SevenNet-l3i5 (machine-learned potential) gives K<sub>2</sub>CdSnS<sub>4</sub> (I-42m, No. 121) a unit-cell volume (16 atoms) of 429.4 Å³.

rVV10 gives ScSiTe3 (P-31m) a cell volume of 311.2 Å³ and a number of atoms in the cell of 10.